Simulation summary

Ca4MgIn (space group C2/m) by r2SCAN => E_f -0.2 eV/atom
Fe2Rh3Pt4 (space group C2/m) by r2SCAN => electric field gradient Vzz at Fe -0.96 ×10²¹ V/m², asymmetry parameter η of the Fe EFG tensor 0.59
NiGa2S4 (space group P-3m1) by r2SCAN+rVV10 => ∂Eg/∂p -34.5 meV/GPa, theoretical bandgap volume deformation potential αV 1.41 eV, theoretical direct-gap volume deformation potential aV 1.41 eV, d ln M/d ln V 0.06, bulk modulus under hydrostatic loading 40.8 GPa
Ta2PtTe6 (space group C2/m) by r2SCAN+rVV10 => plasma energy ħω_p 1.93 eV, root mean square (RMS) electron velocity on the Fermi surface 4.20 ×10⁵ m/s, figure of merit ρ0λ 58.8 ×10⁻¹⁶ Ω m², min. plasma freq. 0.55 eV, highest plasma frequency ωp in any direction 2.97 eV, ρ0λ along the best axis 26.7 ×10⁻¹⁶ Ω m²
CaAu6Zn4 (space group P-6m2) by r2SCAN => mean Bader basin volume V_Bader of Ca 14.2 Å3, mean Bader basin volume V_Bader of Au 22.1 Å3, mean Bader basin volume V_Bader of Zn 12.5 Å3
Pd25Ge9 (space group P-3) by r2SCAN => 1D u_rms(Pd) at 298 K 0.099 Å, 1D u_rms(Ge) at 298 K 0.092 Å
CaRu2As2 (space group I4/mmm), holes by r2SCAN+SOC (remark: The undoped crystal's own electrons and holes change the coefficient by 10 μV/K or more up to 10²¹ per cm³ at 300 K, up to 10²¹ at 600 K and up to 10²¹ at 900 K, and the second set's often at heavier doping and lower temperature too. Those values, of which some even have their sign reversed, hang on the overlap, and on giving electrons and holes the same relaxation time. r2SCAN can close a real gap. HSE06 gives these bands no gap) => thermopower at 600 K for a doping level of 1e+18 cm⁻³ -3 μV K⁻¹, thermopower at 600 K for a doping level of 1e+19 cm⁻³ -3 μV K⁻¹, thermopower at 600 K for a doping level of 1e+20 cm⁻³ -3 μV K⁻¹, thermopower at 600 K for a doping level of 1e+21 cm⁻³ -3 μV K⁻¹
Ba5PtAu2O (space group Cmc21) by r2SCAN => plasma energy ħω_p 1.57 eV, root mean square (RMS) electron velocity on the Fermi surface 2.59 ×10⁵ m/s, figure of merit ρ0λ 54.7 ×10⁻¹⁶ Ω m², min. plasma freq. 1.50 eV, highest plasma frequency ωp in any direction 1.61 eV, ρ0λ along the best axis 48.4 ×10⁻¹⁶ Ω m²
YSeF (space group P4/nmm) by r2SCAN => energy above the convex hull 26 meV atom⁻¹, cohesive energy of the solid 5.70 eV/atom, D_calc 5.84 g/cm³
CuMgP2O7 (space group P-1) by r2SCAN => second-order elastic constant C24 -12.1 GPa, second-order elastic constant C25 25.1 GPa, second-order elastic constant C26 9.6 GPa, second-order elastic constant C34 -10.0 GPa, second-order elastic constant C35 13.7 GPa, second-order elastic constant C36 -8.4 GPa
Li6PO5I (space group F-43m) by r2SCAN => median photon energy of the optical transitions 9.838 eV
Li5CuO4 (space group C2/m) by MACE-MPA-0 (machine-learned potential) => lowest ω_opt(Γ) (< 0 if imaginary) 241.9 1/cm